First-principles data

1. tetragonal lanthanum oxyfluoride (P4/nmm): r²SCAN+rVV10 hole self-trapping energy 0.66 eV, depth of the self-trapped hole's level 1.95 eV, hole hopping barrier 0.04 eV
2. monoclinic Na3Sc2(PO4)3 (C2/c): r2SCAN meta-GGA hole self-trapping energy 0.82 eV, depth of the self-trapped hole's level 2.43 eV
3. hexagonal yttrium oxysulphide: r2SCAN meta-GGA (remark: no self-trapped carrier was found) hole self-trapping energy 0.00 eV
4. Sn3O4 (tritin tetroxide) (P21/c): r²SCAN+rVV10 (remark: no self-trapped carrier was found) hole self-trapping energy 0.00 eV
5. ordered K0.5Na0.5ScO2 (R-3m): r2SCAN meta-GGA hole self-trapping energy 0.41 eV, depth of the self-trapped hole's level 1.40 eV
6. CsI (cesium iodide) (Fm-3m): r²SCAN+rVV10 hole self-trapping energy 0.67 eV, depth of the self-trapped hole's level 2.24 eV
7. Y2O2(CO3) (yttrium oxycarbonate) (Cmcm): r2SCAN meta-GGA hole self-trapping energy 0.64 eV, depth of the self-trapped hole's level 2.14 eV
8. Ba3V2O8 (R-3m): r2SCAN meta-GGA hole self-trapping energy 0.67 eV, depth of the self-trapped hole's level 2.15 eV
9. ZrGeO4 (zirconium germanate) (I41/amd): r2SCAN meta-GGA hole self-trapping energy 0.50 eV, depth of the self-trapped hole's level 1.63 eV
10. CaAl2ThO6 (Pmn21): r2SCAN meta-GGA hole self-trapping energy 0.52 eV, depth of the self-trapped hole's level 1.48 eV
11. delafossite LaCuO2: r2SCAN meta-GGA hole self-trapping energy 0.43 eV, depth of the self-trapped hole's level 1.02 eV
12. Na2PbMgO4 (P2/m): r2SCAN meta-GGA hole self-trapping energy 0.71 eV, depth of the self-trapped hole's level 1.84 eV
13. La3O4I (P4/mmm): r2SCAN meta-GGA hole self-trapping energy 0.55 eV, depth of the self-trapped hole's level 1.58 eV